Computed values

TaSi4 in C222 by r²SCAN -> unit cell volume 445.8 Å³, number of atoms in the cell 30, volume per atom 14.86 Å³
Cd$_3$Hg$_2$Se$_3$Te$_2$ in Cm, monoclinic by HSE -> volume of the unit cell 629.6 Å³, number of formula units Z 2, volume per atom 31.48 Å³
LuFe4B in P6/mmm by r²SCAN -> unit cell volume (Z = 2) 152.8 Å³
Sr2H2IBr in P21/m by r2SCAN+rVV10 -> cell volume V (12 atoms) 282.4 Å³
Sr$_2$SmSbO$_6$ in P2$_1$/c, monoclinic by r²SCAN -> volume of the conventional unit cell 290.4 Å³, number of formula units Z 2
Zr$_2$PtS$_6$ in P$\bar{3}$m1, trigonal by rev-vdW-DF2 -> volume of the unit cell 189.4 Å³, number of atoms in the cell 9
rock-salt TiN in Fm-3m by GFN1-xTB (tight binding) -> volume of the conventional unit cell 73.40 Å³, number of formula units Z 4, volume per atom 9.175 Å³
RbIrF$_7$ in P312, trigonal by r²SCAN -> unit cell volume 148.3 Å³, number of atoms in the cell 9, volume per atom 16.48 Å³
Hf$_4$Zr$_5$ in I4/mmm, tetragonal by r²SCAN -> volume of the conventional unit cell (18 atoms) 413.5 Å³
YVO4 in I41/amd by GGA-PBEsol -> unit cell volume (24 atoms) 314.1 Å³, volume per atom 13.09 Å³
Nb$_2$Ag$_2$Hg$_7$Pb$_5$S$_4$ in P3m1, trigonal by r²SCAN -> cell volume V 479.6 Å³, number of atoms in the cell 20
GaAlN$_2$ in P3m1, trigonal by LDA -> unit cell volume (12 atoms) 130.8 Å³, volume per atom 10.90 Å³
WRuGe2 in Fm-3m by GGA-PBE -> unit cell volume (Z = 4) 238.2 Å³, volume per atom 14.89 Å³
Nd2OSeF2 in P63/m by r²SCAN -> cell volume (Z = 6) 644.0 Å³, volume per atom 17.89 Å³
Zr$_2$Ir in I4/mcm, tetragonal by MACE-MPA-0 (machine-learned potential) -> conventional cell volume (12 atoms) 245.2 Å³, volume per atom 20.43 Å³
Hg$_2$NI in P6$_3$/mmc, hexagonal by GGA-PBEsol -> unit-cell volume 445.2 Å³, number of atoms in the cell 16
Sn$_2$Sb$_3$O$_{10}$ in C2/m, monoclinic by GGA-PBEsol -> unit-cell volume 403.1 Å³, number of formula units Z 2, volume per atom 13.44 Å³
YTiPd$_6$ in Pmm2, orthorhombic by GGA-PBEsol -> unit cell volume (8 atoms) 125.9 Å³
MgCd$_5$S$_3$Se$_3$ in P3m1, trigonal by GGA-PBEsol -> unit cell volume 312.3 Å³, number of atoms in the cell 12
InSbSe2Te in R3m by PBE+D3(BJ) -> conventional cell volume (hexagonal axes, Z = 3) 411.2 Å³
FeCo6 in R-3m by GGA-PBEsol -> volume of the conventional unit cell (hexagonal axes, Z = 3) 220.9 Å³
BeAg2PbSe4 in I-4 by AM05 -> unit cell volume 396.7 Å³, number of formula units Z 2
Rb$_4$MoS$_4$ in P$\bar{4}$3m, cubic by r²SCAN -> volume of the unit cell 297.5 Å³, number of atoms in the cell 9
Cs$_2$TlSbCl$_6$ in R$\bar{3}$, rhombohedral by r2SCAN+rVV10 -> unit cell volume (hexagonal axes) 1034 Å³, number of atoms in the cell 30
RuW$_2$NbO$_8$ in Cmmm, orthorhombic by r²SCAN -> unit-cell volume (Z = 2) 268.8 Å³
GdZnIn$_2$ in C2/m, monoclinic by r²SCAN -> unit-cell volume 370.6 Å³, number of atoms in the cell 16
RbAgCu$_2$Br$_4$ in I222, orthorhombic by r2SCAN+rVV10 -> unit cell volume 457.4 Å³, number of atoms in the cell 16
Fe$_2$Co$_2$PdNi$_3$ in Pmm2, orthorhombic by PET-OMat-S (machine-learned potential) -> unit-cell volume 92.88 Å³, number of formula units Z 1
C$_{14}$H$_8$Se$_2$ in P2$_1$/c, monoclinic by HSE06+D3 -> volume of the unit cell (48 atoms) 572.1 Å³
TlF in P4/nmm by rVV10 -> unit-cell volume 86.00 Å³, number of atoms in the cell 4
GdFe$_6$Sn$_6$ in P6/mmm, hexagonal by r²SCAN -> volume of the conventional unit cell (13 atoms) 230.4 Å³
LiZnI$_3$ in P$\bar{1}$, triclinic by r2SCAN+rVV10 -> cell volume V (Z = 2) 356.1 Å³